Computed values

a (0001)-oriented MnIr₃ surface (#194) was studied in r2SCAN, where its r²SCAN adsorption energy E_ads of molecularly adsorbed N₂ equals -0.73 eV.